According to r2SCAN+U, Rb2NaVOF5 in I4mm, no. 107 (absolute temperature 300 K) has a frequency at which the normalised accumulated lattice thermal conductivity reaches 50% of 48 cm⁻¹ and a frequency at which the normalised accumulated lattice thermal conductivity reaches 90% of 124 cm⁻¹.

At the r2SCAN+U level, SrW2O6 in C2/m, no. 12 (absolute temperature 600 K) shows a frequency at which the normalised accumulated lattice thermal conductivity reaches 50% of 55 cm⁻¹ and a frequency at which the normalised accumulated lattice thermal conductivity reaches 90% of 270 cm⁻¹.

According to r²SCAN, brown phase BaNd2CuO5 (absolute temperature 600 K) has a frequency at which the normalised accumulated lattice thermal conductivity reaches 50% of 62 cm⁻¹ and a frequency at which the normalised accumulated lattice thermal conductivity reaches 90% of 320 cm⁻¹.

According to r²SCAN, Zn2SnSiAs4 in I-4, no. 82 (absolute temperature 600 K) has a frequency at which the normalised accumulated lattice thermal conductivity reaches 50% of 44 cm⁻¹ and a frequency at which the normalised accumulated lattice thermal conductivity reaches 90% of 95 cm⁻¹.

According to r²SCAN, Mg2Si2As3P in C2, no. 5 (absolute temperature 600 K) has a frequency at which the normalised accumulated lattice thermal conductivity reaches 50% of 48 cm⁻¹ and a frequency at which the normalised accumulated lattice thermal conductivity reaches 90% of 120 cm⁻¹.

At the r²SCAN level, B6P (boron subphosphide) in R-3m, no. 166 (absolute temperature 300 K) shows a frequency at which the normalised accumulated lattice thermal conductivity reaches 50% of 169 cm⁻¹ and a frequency at which the normalised accumulated lattice thermal conductivity reaches 90% of 338 cm⁻¹.

According to r²SCAN, SrB2O4 (strontium metaborate) in Pbcn, no. 60 (absolute temperature 300 K) has a frequency at which the normalised accumulated lattice thermal conductivity reaches 90% of 780 cm⁻¹.

At the r2SCAN+rVV10 level, Cs4Ga2Se5 in P-1, no. 2 (absolute temperature 300 K) shows a frequency at which the normalised accumulated lattice thermal conductivity reaches 50% of 17 cm⁻¹ and a frequency at which the normalised accumulated lattice thermal conductivity reaches 90% of 65 cm⁻¹.

At the r2SCAN+rVV10 level, GeOSe in P21/c, no. 14 (absolute temperature 300 K) shows a frequency at which the normalised accumulated lattice thermal conductivity reaches 50% of 72 cm⁻¹ and a frequency at which the normalised accumulated lattice thermal conductivity reaches 90% of 221 cm⁻¹.

At the r2SCAN+U level, trirutile Cr2WO6 (absolute temperature 300 K) shows a frequency at which the normalised accumulated lattice thermal conductivity reaches 50% of 76 cm⁻¹ and a frequency at which the normalised accumulated lattice thermal conductivity reaches 90% of 229 cm⁻¹.

According to r²SCAN, KH2PO3S in Cm, no. 8 (absolute temperature 300 K) has a frequency at which the normalised accumulated lattice thermal conductivity reaches 50% of 62 cm⁻¹ and a frequency at which the normalised accumulated lattice thermal conductivity reaches 90% of 327 cm⁻¹.

According to r²SCAN, double perovskite Sr2CdWO6 in P21/c, no. 14 (absolute temperature 300 K) has a frequency at which the normalised accumulated lattice thermal conductivity reaches 50% of 57 cm⁻¹ and a frequency at which the normalised accumulated lattice thermal conductivity reaches 90% of 159 cm⁻¹.

At the r²SCAN level, Al(TeO3)F in P21/c, no. 14 (absolute temperature 600 K) shows a frequency at which the normalised accumulated lattice thermal conductivity reaches 50% of 67 cm⁻¹ and a frequency at which the normalised accumulated lattice thermal conductivity reaches 90% of 262 cm⁻¹.

According to r2SCAN+U, neodymium ferrite perovskite (absolute temperature 600 K) has a frequency at which the normalised accumulated lattice thermal conductivity reaches 50% of 63 cm⁻¹ and a frequency at which the normalised accumulated lattice thermal conductivity reaches 90% of 253 cm⁻¹.

According to r2SCAN+rVV10, graphite (carbon) in P63/mmc, no. 194 (absolute temperature 300 K) has a frequency at which the normalised accumulated lattice thermal conductivity reaches 50% of 289 cm⁻¹ and a frequency at which the normalised accumulated lattice thermal conductivity reaches 90% of 560 cm⁻¹.

According to r2SCAN+rVV10, K3AsS3 in P213 (at 300 K) has a frequency at which the normalised accumulated lattice thermal conductivity reaches 50% of 28 cm⁻¹ and a frequency at which the normalised accumulated lattice thermal conductivity reaches 90% of 117 cm⁻¹.

At the r²SCAN level, α-strontium metatantalate (absolute temperature 600 K) shows a frequency at which the normalised accumulated lattice thermal conductivity reaches 50% of 73 cm⁻¹ and a frequency at which the normalised accumulated lattice thermal conductivity reaches 90% of 274 cm⁻¹.

According to r2SCAN+rVV10, K2HgSnSe4 in I-42m, no. 121 (absolute temperature 300 K) has a frequency at which the normalised accumulated lattice thermal conductivity reaches 50% of 27 cm⁻¹ and a frequency at which the normalised accumulated lattice thermal conductivity reaches 90% of 91 cm⁻¹.

According to r2SCAN+rVV10, Ba2AlSbSe5 in Cmc21, no. 36 (absolute temperature 300 K) has a frequency at which the normalised accumulated lattice thermal conductivity reaches 50% of 37 cm⁻¹ and a frequency at which the normalised accumulated lattice thermal conductivity reaches 90% of 157 cm⁻¹.

At the r2SCAN+U+rVV10 level, Mn2PdO6 in P-31m (at 600 K) shows a frequency at which the normalised accumulated lattice thermal conductivity reaches 50% of 120 cm⁻¹ and a frequency at which the normalised accumulated lattice thermal conductivity reaches 90% of 278 cm⁻¹.

At the r²SCAN level, BaSrF2 in R-3m, no. 166 (absolute temperature 300 K) shows a frequency at which the normalised accumulated lattice thermal conductivity reaches 50% of 42 cm⁻¹ and a frequency at which the normalised accumulated lattice thermal conductivity reaches 90% of 88 cm⁻¹.

At the r²SCAN level, TiS (titanium monosulphide) in P-6m2, no. 187 (absolute temperature 600 K) shows a frequency at which the normalised accumulated lattice thermal conductivity reaches 50% of 188 cm⁻¹ and a frequency at which the normalised accumulated lattice thermal conductivity reaches 90% of 270 cm⁻¹.

At the r²SCAN level, Cs4IrO4 in C2/m, no. 12 (absolute temperature 300 K) shows a frequency at which the normalised accumulated lattice thermal conductivity reaches 50% of 32 cm⁻¹ and a frequency at which the normalised accumulated lattice thermal conductivity reaches 90% of 241 cm⁻¹.

At the r²SCAN level, TiFeRuGe in F-43m, no. 216 (absolute temperature 600 K) shows a frequency at which the normalised accumulated lattice thermal conductivity reaches 50% of 128 cm⁻¹ and a frequency at which the normalised accumulated lattice thermal conductivity reaches 90% of 245 cm⁻¹.